Calculated properties

Within MACE-MPA-0 (machine-learned potential), Ru₃Zn (P-6m2) is found to have an energy of formation of 0.02 eV per atom.

Within GGA-PBEsol, δ-TaNO (+0.75% biaxial strain in the (001) plane) is found to have a lowest optical phonon at the zone centre (negative if imaginary) of 89.74 cm⁻¹, a mean electronic relative permittivity of 7.542 and a long-wavelength refractive index (mean over directions) of 2.746.

Within HSE06, As on the Sn site in Cu₂Sn (P4/nmm) (1 in 8) (remark: doubtful: it includes the strain energy of another functional's geometry) is found to have a substitution energy of 0.11 eV.

Bi₃AsS₆ (P2₁/m) was studied in r²SCAN + SOC (remark: The undoped crystal's own electrons and holes change the coefficient by 10 μV/K or more up to 10¹⁸ per cm³ at 600 K and up to 10²⁰ at 900 K, and the second set's often at heavier doping and lower temperature too. Those values, of which some even have their sign reversed, hang on the gap, and on giving electrons and holes the same relaxation time. r2SCAN usually makes a gap too narrow. HSE06 gives these bands a gap of 0.95 eV), where its undoped Seebeck coefficient (600 K) equals -361 μV/K and its undoped Seebeck coefficient (900 K) equals -247 μV/K.

Within r²SCAN, Ba3GeO5 (I4/mcm) is found to have a mean electron mass of 0.47 electron masses.

A pair made of C on the O site and F on the O site in monoclinic Ga₂O₃ was studied in HSE06 (remark: the host may rearrange around C_O–F_O(+3)), where its transition level above valence band (+3/+1) equals 2.06 eV and its transition level below conduction band (+3/+1) equals 2.12 eV.

Interstitial Ni in amorphous Si2N2O was studied in HSE06 (remark: this method missed its lab check in oxides; a learned potential made the glass; only 2 of 6 sites gave a value), where its standard deviation over sites of the vertical level above valence band (charge +1 to 0) equals 0.67 eV.

Within HSE06, a pair made of Al on the Zr site and Al on the Zr site in baddeleyite (ZrO₂) (remark: shallow levels aren't counted) is found to have a lowest stable charge of -2 e.